Compound & Symmetry & System & Functional & Result \\
\hline
Cu5Si (pentacopper silicide) & C2/m & (100) facet, slab: large & DFT (r2SCAN) & energy of hydrogen adsorption with the regularized-restored SCAN (r²SCAN) functional -0.42 eV \\
BiSc3Te2 & Immm & - & DFT (r2SCAN) & energy of hydrogen adsorption with the regularized-restored SCAN (r²SCAN) functional -0.07 eV \\
MoTaTi & C2/m & (010) facet, slab: large & DFT (r2SCAN) & energy of hydrogen adsorption with the regularized-restored SCAN (r²SCAN) functional -1.15 eV; energy of nitrogen adsorption with the regularized-restored SCAN (r²SCAN) functional -3.31 eV; E_ads(H) − E_ads(N) (r2SCAN) 2.158 eV \\
GeNiTe & P213 & (100) facet, slab: large & DFT (r2SCAN) & energy of hydrogen adsorption with the regularized-restored SCAN (r²SCAN) functional -0.07 eV; ΔE_ads(CO) at the r²SCAN level -1.08 eV; r²SCAN adsorption energy difference ΔE_H − ΔE_CO 1.01 eV \\